Computed values

1. Co1 Ga3 La3 [No. 12]: DFT (r2SCAN) states at the Fermi level 0.58 per eV per atom
2. Cu2 Ni4 Zn3 [No. 12]: DFT (r2SCAN) states at the Fermi level 0.63 per eV per atom